Simulation summary

We ran r²SCAN with HSE06 band edges on CdZnTe2(001) with a Rh2Ge overlayer (remark: this method failed a lab check: a barrier's change between two contacts on one III–V crystal; this method failed a lab check: a barrier's change between two nitrides or other such compounds on Si or Ge) and found that its electron barrier height is 0.95 eV and its hole barrier height is 0.53 eV.